hafnium platinum telluride (Hf₂PtTe₆) (P3̄m1) was studied in optB88-vdW, where its volume of the unit cell (Z = 1) equals 275.3 Å³. Within MACE-MPA-0 (machine-learned potential), ordered Mg₀.₄Zn₀.₆Se (R3m) is found to have a volume of the conventional unit cell (hexagonal axes) of 753.4 Å³ and a number of atoms in the cell of 30. B₂Co₂O₅ (C2) was studied in r2SCAN meta-GGA, where its unit cell volume (18 atoms) equals 238.3 Å³. Within r²SCAN+D3(BJ)-ATM+SOC, C₁₄H₂₄Ge₂ (C2/m) is found to have a cell volume V (Z = 2) of 787.9 Å³. Within r2SCAN meta-GGA, strontium gallium nitride (Sr₃Ga₂N₄) (C2/c) is found to have a cell volume (Z = 4) of 563.4 Å³. TaWV2Ge2 (P4mm) was studied in OFR2, where its volume of the conventional unit cell (6 atoms) equals 87.99 Å³. C₆Fe₂N₆Os (P3̄1m) was studied in r2SCAN meta-GGA, where its unit-cell volume (15 atoms) equals 204.8 Å³. thallium fluoride (TlF) (I4₁/amd) was studied in rev-vdW-DF2, where its volume of the conventional unit cell equals 370.1 Å³ and its number of formula units Z equals 8. vanadium telluride (VTe₂) (P6₃mc) was studied in rev-vdW-DF2, where its cell volume (6 atoms) equals 150.9 Å³. Within DFT (PBEsol), Bi2Sb2S3Te3 (Cm) is found to have a unit cell volume of 575.0 Å³ and a number of formula units Z of 2. Within BEEF-vdW, TiZnGa₂ intermetallic (P4/mmm) is found to have a volume of the unit cell of 62.12 Å³ and a number of formula units Z of 1. V₃Mn₄Co intermetallic (Im3̄m) was studied in r2SCAN meta-GGA, where its cell volume equals 205.8 Å³ and its number of formula units Z equals 2. Mn4Ir3Ga (Pmmm) was studied in r2SCAN meta-GGA, where its unit-cell volume equals 111.3 Å³ and its number of formula units Z equals 1. cesium platinum chromium sulfide (Cs₂Pt₂CrS₄) (Cmcm) was studied in DFT (PBE), where its unit cell volume equals 1021 Å³ and its number of atoms in the cell equals 36. Within SCAN, potassium scandium zirconium oxide (KScZr₂O₆) (Amm2) is found to have a unit cell volume (20 atoms) of 280.7 Å³. Within r2SCAN meta-GGA, CaPd₂In intermetallic (P6₃/mmc) is found to have a volume of the conventional unit cell of 165.1 Å³ and a number of atoms in the cell of 8. Ge₂Mg₃N₈Si₂Zn (P1) was studied in PET-MAD-S 1.6+D3(BJ) (machine-learned potential), where its unit cell volume equals 175.3 Å³, its number of formula units Z equals 1 and its volume per atom equals 10.95 Å³. Within r²SCAN+rVV10, potassium manganese fluoride (KMnF₄) (P2/c) is found to have a cell volume V (Z = 2) of 184.6 Å³ and a volume per atom of 15.38 Å³. HgSe₂Te₂Zn₃ (Cm) was studied in DFT (PBEsol), where its cell volume equals 426.3 Å³ and its number of formula units Z equals 2. Within r2SCAN meta-GGA, SrPt₃In₃ intermetallic (P6₃/m) is found to have a unit cell volume of 332.9 Å³ and a number of atoms in the cell of 14. barium strontium tin carbide (BaSr₂SnC) (P4/mmm) was studied in r²SCAN-L, where its conventional cell volume equals 158.7 Å³ and its number of atoms in the cell equals 5. Within r2SCAN meta-GGA, Ra4CoO5 (P4/nmm) is found to have a conventional cell volume of 408.4 Å³ and a number of atoms in the cell of 20. LaAuCuGa intermetallic (R3m) was studied in HSE06 hybrid DFT, where its unit cell volume (hexagonal axes, Z = 3) equals 255.0 Å³. Pb2MgZnTe4 (Pm) was studied in PET-MAD-S 1.6 (machine-learned potential), where its cell volume equals 303.9 Å³ and its number of formula units Z equals 1. strontium platinum selenide (SrPtSe₆) (P1̄) was studied in DFT (PBEsol), where its unit cell volume equals 239.8 Å³ and its number of atoms in the cell equals 8. cobalt thallium iron oxide (CoTlFeO₄) (Pnma) was studied in PBE+U, where its volume of the conventional unit cell (Z = 4) equals 347.2 Å³ and its volume per atom equals 12.40 Å³. U2TaWN6 (C2/m) was studied in r2SCAN meta-GGA, where its unit cell volume equals 236.8 Å³ and its number of atoms in the cell equals 20. Within optB88-vdW, AsHg₃P₃Sb₂ (Cm) is found to have a conventional cell volume (18 atoms) of 527.1 Å³. Mg3Lu (Pm-3m) was studied in PET-OMat-S (machine-learned potential), where its conventional cell volume (4 atoms) equals 97.92 Å³ and its volume per atom equals 24.48 Å³. Within r2SCAN meta-GGA, Ti2AlB2 (P63/mmc) is found to have a unit-cell volume of 120.0 Å³ and a number of atoms in the cell of 10. cadmium indium bismuth oxide (Cd₂InBiO₆) (R3) was studied in DFT (PBEsol), where its volume of the unit cell (hexagonal axes, Z = 3) equals 401.0 Å³ and its volume per atom equals 13.37 Å³. Within PET-OMAD-S (machine-learned potential), rubidium potassium palladium hydride (RbKPdH₂) (I4mm) is found to have a cell volume V of 216.4 Å³, a number of formula units Z of 2 and a volume per atom of 21.64 Å³.